DFT results

DFT-PBEsol gives Fe4Mn3(101) (I4/mmm) (8.2 Å film) a surface energy per unit area of 3.18 J m⁻².